compound  symmetry  theory  V/N [Å^3/atom]
CoNi  P-6m2  DFT-r2SCAN  10.6